crystal; symmetry; method; result
CrMn2Rh; P4/mmm; r2SCAN; "electron occupation of the 3d subshell per chromium atom 5.0; mean energy of the filled chromium 3d states measured from the Fermi level -2.66 eV; electron occupation of the 3d subshell per manganese atom 5.5; mean energy of the filled manganese 3d states measured from the Fermi level -3.10 eV; electron occupation of the 4d subshell per rhodium atom 8.5; mean energy of the filled rhodium 4d states measured from the Fermi level -2.85 eV"
Y6As2P3Se; C2/m; r2SCAN; "electron occupation of the 4d subshell per yttrium atom 2.0; electron occupation of the 4s subshell per arsenic atom 1.5; mean energy of the filled arsenic 4s states measured from the Fermi level -10.87 eV; electron occupation of the 4p subshell per arsenic atom 4.0; mean energy of the filled arsenic 4p states measured from the Fermi level -2.73 eV; electron occupation of the 3p subshell per phosphorus atom 4.0"
Al2Pd5Y; I4/mmm; r2SCAN; "electron occupation of the 4d subshell per yttrium atom 2.0; mean energy of the filled yttrium 4d states measured from the Fermi level -2.85 eV; electron occupation of the 4d subshell per palladium atom 9.3; mean energy of the filled palladium 4d states measured from the Fermi level -3.44 eV; electron occupation of the 3p subshell per aluminum atom 2.2; mean energy of the filled aluminum 3p states measured from the Fermi level -4.17 eV"
O4PY; Cmcm; r2SCAN; "electron occupation of the 4d subshell per yttrium atom 1.1; occupied Y 4d band centre relative to the VBM -3.36 eV; electron occupation of the 3p subshell per phosphorus atom 1.0; occupied P 3p band centre relative to the VBM -5.08 eV; electron occupation of the 2p subshell per oxygen atom 5.0; occupied O 2p band centre relative to the VBM -2.74 eV"
Br6CdLaTl; P-31c; r²SCAN+rVV10; "electron occupation of the 4d subshell per cadmium atom 10; occupied Cd 4d band centre relative to the VBM -7.46 eV; electron occupation of the 4p subshell per bromine atom 5.5; occupied Br 4p band centre relative to the VBM -1.66 eV"
La2BiF11; Ibam; r2SCAN; "electron occupation of the 5d subshell per lanthanum atom 0.9; occupied La 5d band centre relative to the VBM -2.09 eV; electron occupation of the 4f subshell per lanthanum atom 0.2; occupied La 4f band centre relative to the VBM -1.32 eV; electron occupation of the 6s subshell per bismuth atom 1.0; occupied Bi 6s band centre relative to the VBM -8.41 eV"
Li3CmI6; C2; r²SCAN+rVV10; "Cm 6d orbital occupancy per atom 1.9; Cm 5f orbital occupancy per atom 7.2; mean energy of filled Cm 5f states referenced to the top of the valence band -2.64 eV; electron occupation of the 5p subshell per iodine atom 5.4; occupied I 5p band centre relative to the VBM -1.48 eV"
CsGeVF6; P1; r²SCAN+U; "electron occupation of the 5p subshell per cesium atom 6.0; occupied Cs 5p band centre relative to the VBM -7.13 eV; electron occupation of the 4s subshell per germanium atom 1.7; occupied Ge 4s band centre relative to the VBM -5.27 eV; electron occupation of the 4p subshell per germanium atom 0.9; occupied Ge 4p band centre relative to the VBM -4.75 eV"
As4Pd6Y; P-6m2; r2SCAN; "electron occupation of the 4d subshell per yttrium atom 2.0; mean energy of the filled yttrium 4d states measured from the Fermi level -3.15 eV; electron occupation of the 4d subshell per palladium atom 9.2; mean energy of the filled palladium 4d states measured from the Fermi level -3.55 eV; electron occupation of the 4s subshell per arsenic atom 1.6; mean energy of the filled arsenic 4s states measured from the Fermi level -11.89 eV"
AlSc; Pbam; r2SCAN; "electron occupation of the 3d subshell per scandium atom 1.9; mean energy of the filled scandium 3d states measured from the Fermi level -1.76 eV; electron occupation of the 3p subshell per aluminum atom 2.5; mean energy of the filled aluminum 3p states measured from the Fermi level -2.67 eV"
Ag3AuIn3O8; P-1; r2SCAN; "electron occupation of the 4d subshell per silver atom 9.7; occupied Ag 4d band centre relative to the VBM -2.79 eV; electron occupation of the 5d subshell per gold atom 8.6; occupied Au 5d band centre relative to the VBM -4.91 eV; electron occupation of the 5s subshell per indium atom 0.6; occupied In 5s band centre relative to the VBM -5.46 eV"
Cl7Nb3O2Ti; C2/c; r²SCAN+U; "electron occupation of the 3p subshell per chlorine atom 5.3; occupied Cl 3p band centre relative to the VBM -3.85 eV"
Ba2CuAu6Bi; C2/m; r2SCAN; "electron occupation of the 6s subshell per bismuth atom 1.9; mean energy of the filled bismuth 6s states measured from the Fermi level -11.00 eV; electron occupation of the 6p subshell per bismuth atom 3.9; mean energy of the filled bismuth 6p states measured from the Fermi level -2.84 eV"
Al7LaZn5; Imm2; r2SCAN; "electron occupation of the 5d subshell per lanthanum atom 2.7; mean energy of the filled lanthanum 5d states measured from the Fermi level -2.82 eV; electron occupation of the 4f subshell per lanthanum atom 0.2; mean energy of the filled lanthanum 4f states measured from the Fermi level -1.08 eV; electron occupation of the 3d subshell per zinc atom 9.9; mean energy of the filled zinc 3d states measured from the Fermi level -8.16 eV"
In3AlSb4; I-42m; r²SCAN+rVV10; "electron occupation of the 5s subshell per indium atom 1.1; occupied In 5s band centre relative to the VBM -5.90 eV; electron occupation of the 5p subshell per indium atom 1.8; electron occupation of the 3p subshell per aluminum atom 1.9; electron occupation of the 5s subshell per antimony atom 1.5; occupied Sb 5s band centre relative to the VBM -9.37 eV"
AgAl2Zn; R-3m; r2SCAN; "electron occupation of the 4d subshell per silver atom 9.8; mean energy of the filled silver 4d states measured from the Fermi level -5.88 eV; electron occupation of the 3d subshell per zinc atom 9.9; mean energy of the filled zinc 3d states measured from the Fermi level -7.91 eV; electron occupation of the 3p subshell per aluminum atom 2.5; mean energy of the filled aluminum 3p states measured from the Fermi level -4.20 eV"